First-principles data

1. La2Co (C2/m, no. 12): r²SCAN+rVV10 (remark: elastically unstable) elastic constant (C44) -0.9 GPa, elastic constant (C55) 10.8 GPa, elastic constant (C66) 8.7 GPa, elastic constant (C15) -3.3 GPa, elastic constant (C25) 2.8 GPa, elastic constant (C35) 10.6 GPa
2. LaRh5SnP2 (P4/mmm): DFT (r2SCAN) elastic constant (C11) 212 GPa, elastic constant (C12) 140 GPa, elastic constant (C13) 119 GPa, elastic constant (C33) 217 GPa, elastic constant (C44) -0.5 GPa, elastic constant (C66) 89.7 GPa
3. Ag2PdIrF8 (P-1, no. 2): DFT (r2SCAN) elastic constant (C45) -7.8 GPa, elastic constant (C46) 0.3 GPa, elastic constant (C56) -5.1 GPa
4. Mg2Ir2B (Cmmm): DFT (r2SCAN) (remark: elastically unstable) elastic constant (C11) 312 GPa, elastic constant (C12) 75.6 GPa, elastic constant (C13) 71.7 GPa, elastic constant (C22) 226 GPa, elastic constant (C23) 68.3 GPa, elastic constant (C33) 353 GPa
5. Cr5Ge3C (P6_3/mcm, no. 193): DFT (r2SCAN) elastic constant (C11) 189 GPa, elastic constant (C12) 20.6 GPa, elastic constant (C13) 14.0 GPa, elastic constant (C33) 158 GPa, elastic constant (C44) 60.2 GPa
6. lithium monophosphide (P2_1/c, no. 14): DFT (r2SCAN) elastic constant (C44) 30.6 GPa, elastic constant (C55) 24.1 GPa, elastic constant (C66) 33.4 GPa, elastic constant (C15) 0.6 GPa, elastic constant (C25) -2.9 GPa, elastic constant (C35) 4.3 GPa
7. Mg2Co3Ga (P6_3/mmc, no. 194): DFT (r2SCAN) elastic constant (C11) 228 GPa, elastic constant (C12) 82.4 GPa, elastic constant (C13) 49.0 GPa, elastic constant (C33) 238 GPa, elastic constant (C44) 45.8 GPa
8. RhPt2Zn (P4/mmm, no. 123): DFT (r2SCAN) elastic constant (C11) 304 GPa, elastic constant (C12) 219 GPa, elastic constant (C13) 189 GPa, elastic constant (C33) 308 GPa, elastic constant (C44) 101 GPa, elastic constant (C66) 136 GPa